crystal & symmetry & system & theory & remark & result \\
\hline
orthorhombic manganese iron germanide Mn4FeGe & No. 65 & - & MACE-MPA-0 (machine-learned potential) & - & bulk elastic modulus 187 GPa \\
B-type scandium oxide & No. 12 & - & r2SCAN & - & second-order elastic constant C46 14.4 GPa \\
monoclinic Ba2HO9V3 & No. 11 & - & r2SCAN+U & - & second-order elastic constant C46 2.0 GPa \\
trigonal PtSSe & No. 156 & - & HSE06 with spin–orbit coupling & - & 300 K thermoelectric power (TEP) without doping -357 μV/K; 600 K thermoelectric power (TEP) without doping -215 μV/K; 900 K thermoelectric power (TEP) without doping -158 μV/K \\
hexagonal yttrium rhodium silicide Y2RhSi3 & No. 194 & (10-11) surface plane, outermost layer 3 Si, subsurface Rh and 4 Y & r2SCAN & - & E_surf 1.4 J/m² \\
trigonal LaO6SbTi & No. 163 & (10-10) surface plane, outermost layer half a layer of La2O4, subsurface TiSb & r2SCAN & - & change in distance of the outermost O atoms from the slab midplane on relaxation -0.02 Å; change in distance of the outermost La atoms from the slab midplane on relaxation -0.46 Å \\
amorphous P10Se90 & - & - & r2SCAN with HSE06's shift & a learned potential made the glass & n(1550 nm) 2.713 \\
triclinic silver chromium fluoride AgCrF6 & No. 2 & - & r2SCAN+U+rVV10 & - & average Bader charge of Ag 1.34 e; average Bader charge of Cr 2.34 e; average Bader charge of F -0.61 e \\
CaSn2O5 & P-1 & - & r2SCAN & - & vibrational Helmholtz energy A_vib at 50 K 65 meV atom⁻¹; vibrational Helmholtz energy A_vib at 100 K 64 meV atom⁻¹; vibrational Helmholtz energy A_vib at 200 K 55 meV atom⁻¹; vibrational Helmholtz energy A_vib at 298 K 38 meV atom⁻¹; vibrational Helmholtz energy A_vib at 600 K -49 meV atom⁻¹; vibrational Helmholtz energy A_vib at 1000 K -220 meV atom⁻¹ \\
tetragonal BeGeLi2Se4 & No. 82 & - & r2SCAN & - & electron effective mass mn* (density of states) 0.77 m_e; Nc at 300 K 1.7e+19 cm^-3; energy separation between the two lowest conduction bands 1.24 eV; hole effective mass mp* 0.72 m_e; m*_DOS,h 0.69 m_e; effective density of states at the valence band edge at 300 K 1.4e+19 cm^-3 \\
NaHgF3 & R3c & - & BLYP+U & - & conduction-band effective mass 0.50 m_e \\
Y2ZnTe4 & Pnma & - & HSE06 & - & calculated Eg^dir 1.67 eV; calculated E_gap with SO coupling 1.35 eV; calculated lowest direct bandgap including spin-orbit interaction 1.35 eV \\